DFT results

[r²SCAN] Ti(AsO4)F (C2/c), at 300 K: median speed of heat-carrying phonons along the highest-κ direction = 2.8 km s⁻¹, median heat-carrier lifetime in the most thermally conductive direction = 5.4 ps
[r²SCAN] Mo4SiB (P4/mcc): bulk elastic modulus = 277 GPa
[r2SCAN+rVV10] Ti5Si4(001)/PdS(100) stack (remark: this method failed a lab check: work of separation): work of separation = 3.57 J/m²
[r2SCAN+rVV10] Pt(NO3)2 (P21/c), at 300 K: CV/V = 2.10 MJ/(m³ K)
[HSE06] europium(II) chloride fluoride (EuClF) (P4/nmm): calculated energy gap = 3.1 eV
[HSE06] C10H5ClO3 (P-1): calculated energy gap = 3.9 eV
[r²SCAN] Ag-Au compound Ag13Au3 (Amm2): elastic shear modulus = 29 GPa, modulus of elasticity in tension = 79 GPa
[PBEsol] ScIn5N6 (P3m1) (remark: doubtful): lattice thermal conductivity κL along c at room temperature = 34.21 W/m·K
[r²SCAN] YMnSiN (P4/nmm): electric field gradient Vzz at Si = -1.60 ×10²¹ V/m², EFG asymmetry (Si) = 0.98, electric field gradient Vzz at N = -0.85 ×10²¹ V/m², EFG asymmetry (N) = 0.29, magnitude of the N quadrupole coupling constant = 0.419 MHz, highest ν_NQR(N) = 0.344 MHz
[r²SCAN] Hf-Pd-Ga compound HfPdGa2 (Cmcm): magnetization M = 0.0 μB per atom
[r2SCAN + SOC] HfTi2Ni3PdAs4 (Pm), holes in the valence band (remark: The undoped crystal's own electrons and holes change the coefficient by 10 μV/K or more up to 10²⁰ per cm³ at 300 K, up to 10²¹ at 600 K and up to 10²¹ at 900 K, and the second set's often at heavier doping and lower temperature too. Those values, of which some even have their sign reversed, hang on the overlap, and on giving electrons and holes the same relaxation time. r2SCAN can close a real gap. HSE06 gives these bands no gap): Seebeck coefficient (1e+18 cm⁻³ doping, 600 K) = -5 μV/K, Seebeck coefficient (1e+19 cm⁻³ doping, 600 K) = -5 μV/K, Seebeck coefficient (1e+20 cm⁻³ doping, 600 K) = 3 μV/K, Seebeck coefficient (1e+21 cm⁻³ doping, 600 K) = 43 μV/K
[r²SCAN] Na3TmSi2O7 (P63): elastic shear modulus = 48 GPa, modulus of elasticity in tension = 120 GPa
[HSE06] hafnium pyroarsenate (HfAs2O7) (P21/c): formation energy = -2.0 eV atom⁻¹
[r2SCAN+rVV10] P63/mmc CuS(0001) on P63/mmc Ti2AlC(0001): work of separation = 5.57 J/m², d_min (film–substrate) = 2.31 angstrom, Φ(CuS) − Φ(Ti2AlC) = -1.26 eV
[HSE06 + SOC] Bi2Se2S (R3m): intrinsic thermopower at room temperature with a scattering rate proportional to the density of states = -540 μV/K, intrinsic thermopower at 600 K with a scattering rate proportional to the density of states = -331 μV/K, intrinsic thermopower at 900 K with a scattering rate proportional to the density of states = -229 μV/K
[r²SCAN] Sc4NiIr3 (I4/mmm): formation energy = -1.0 eV atom⁻¹
[r²SCAN] K3CaMg2F9 (potassium calcium magnesium fluoride) (P-3m1): cell volume per atom = 14 Å3/atom
[PBEsol] IrSnTe4 (iridium tin telluride) (P-1): density of states within about 0.4 eV of the Fermi energy = 0.413 states/eV per atom
[SevenNet-l3i5 (machine-learned potential)] Fe9Se4S4 (I4/mmm): formation energy = -0.3 eV atom⁻¹
[r²SCAN] elemental tin (Sn) (I4/m): Re εr at 633 nm wavelength = -38, imaginary part of the dielectric constant at a wavelength of 633 nm = 20
[HSE06] FrAu3S2 (francium gold sulfide) (P-3m1): calculated energy gap = 3.0 eV
[r²SCAN] Fe3Rh2Pt (P4/mmm): bulk elastic modulus = 214 GPa
[r²SCAN] Y-Cu-In compound Y2Cu7In3 (P2/m): g(EF) = 0.43 per eV per atom
[r²SCAN] Zr3CoNiRhAl3 (P-6): Drude plasma energy ħΩ_p = 2.95 eV, root-mean-square Fermi velocity = 3.29 ×10⁵ m/s, product of resistivity and mean free path = 20.6 ×10⁻¹⁶ Ω m², min. plasma freq. = 1.76 eV, maximum plasma frequency = 4.46 eV, electrical resistivity times electron mean free path (ρ·λ) for transport along the best axis = 9.66 ×10⁻¹⁶ Ω m²
[r2SCAN+rVV10] Tl2InUS4 (thallium indium uranium sulfide) (P2/m): Drude plasma energy ħΩ_p = 1.93 eV, root-mean-square Fermi velocity = 3.96 ×10⁵ m/s, product of resistivity and mean free path = 56.5 ×10⁻¹⁶ Ω m², min. plasma freq. = 1.27 eV, maximum plasma frequency = 2.38 eV, electrical resistivity times electron mean free path (ρ·λ) for transport along the best axis = 35.5 ×10⁻¹⁶ Ω m²
[r2SCAN with hybrid band edges] a-Al0.6Ta0.4O1.38N0.35 on GaN (remark: a learned potential made the glass): valence-edge offset (hole barrier) = 0.217 eV
[r2SCAN+U] K2MnVCl6 (P21/c): 3p orbital population per Cl atom (occupied states) = 5.7, Cl 3p-band center vs. VBM (occupied states) = -3.34 eV
[r²SCAN] La-Pd-Bi compound LaPdBi (F-43m), (310) facet: surface energy = 0.9 J/m²
[r²SCAN] Mo-Al compound Mo2Al (Cmcm): ρ(300 K) = 19 micro-ohm cm
[r²SCAN] Ba-Cu-Au-Bi compound Ba2CuAu6Bi (C2/m): imaginary part of the interband dielectric function at 3 eV = 8.5, imaginary part of the interband dielectric function at 5 eV = 5.4
[PET-OMat-S (machine-learned potential)] CePdAs (cerium palladium arsenide) (P63/mmc) (remark: without LO-TO splitting): highest-frequency Γ mode without LO–TO splitting = 213 cm^-1
[r2SCAN+rVV10] Ca2Sn3Bi3 (P-62m): normalized first moment of the occupied Bi 6p projected density of states about EF = -2.18 eV